| Compound | Symmetry | Method | Result |
|---|---|---|---|
| Mn4Rh | Cmmm | r2SCAN meta-GGA | unit cell volume (20 atoms) 281.6 Å³; volume per atom 14.08 Å³ |
| La4Y4Sc | I4/mmm | PBEsol+SOC | unit cell volume 571.5 Å³; number of atoms in the cell 18 |
| ZnMn2S3 | Cmc21 | r2SCAN meta-GGA | unit cell volume 500.2 Å³; number of atoms in the cell 24; volume per atom 20.84 Å³ |
| Ti2TaGe3 | P2/m | r2SCAN meta-GGA | unit cell volume (6 atoms) 95.72 Å³; volume per atom 15.95 Å³ |
| NiCu | Pm-3m | r2SCAN meta-GGA | unit cell volume 21.83 Å³; number of atoms in the cell 2; volume per atom 10.91 Å³ |
| Ba2P | R-3m | optB86b-vdW | unit cell volume (hexagonal axes, Z = 3) 431.0 Å³; volume per atom 47.89 Å³ |
| Rb3In(OH)6 | R-3c | r2SCAN meta-GGA | unit cell volume (hexagonal axes) 1301 Å³; number of formula units Z 6; volume per atom 13.55 Å³ |
| CsRbMg2Br6 | P-6m2 | DFT-LDA | unit cell volume 296.8 Å³; number of atoms in the cell 10 |
| Ag3Sn | Fm-3m | DFT (PBEsol) | unit cell volume 293.3 Å³; number of formula units Z 4; volume per atom 18.33 Å³ |
| CoFe | I41/amd | PET-OMat-S (machine-learned potential) | unit cell volume (8 atoms) 90.85 Å³ |
| MgLaSc2Pt2 | C2/m | HSE06 hybrid DFT | unit cell volume 264.9 Å³; number of formula units Z 2 |
| Pb3ZrTi2O9 | Cmmm | DFT-LDA | unit cell volume 375.7 Å³; number of atoms in the cell 30 |